r2SCAN run on Ta2Ni9Cu [C2/m] finished: volume of the conventional unit cell = 279.1 Å³, number of atoms in the cell = 24
PBEsol run on tin [Cmmm, No. 65] finished: unit-cell volume (2 atoms) = 55.76 Å³, volume per atom = 27.88 Å³
HSE06+D3 run on cotunnite-type lead bromide finished: volume of the conventional unit cell = 353.4 Å³, number of formula units Z = 4
r2SCAN run on tetragonal KN3 [I4/mcm] finished: unit-cell volume = 260.6 Å³, number of atoms in the cell = 16
vdW-DF2 run on Sn4SSe3 [Pm, No. 6] finished: volume of the unit cell = 266.4 Å³, number of atoms in the cell = 8
PBE+U run on orthorhombic yttrium manganite finished: unit cell volume = 234.8 Å³, number of formula units Z = 4
r2SCAN run on Mg2CdZnTe4 (magnesium cadmium zinc telluride) [I-42m, No. 121] finished: cell volume V = 1048 Å³, number of formula units Z = 4, volume per atom = 32.74 Å³
PET-OMat-S (machine-learned potential) run on Zn2Cs2STe2 [C2/m, No. 12] finished: conventional cell volume = 496.5 Å³, number of atoms in the cell = 14
r2SCAN run on GaSiO3 [I41/a, No. 88] finished: cell volume V (160 atoms) = 2522 Å³
r2SCAN+D3(BJ) run on Ga6Te4SeS [Cm] finished: cell volume V = 676.9 Å³, number of atoms in the cell = 24
r2SCAN+rVV10 run on AlZr4S8 (aluminum zirconium sulfide) [F-43m, No. 216] finished: unit cell volume (Z = 4) = 1106 Å³
HSE06 run on In3AlO6 [Ia-3] finished: unit cell volume (80 atoms) = 948.8 Å³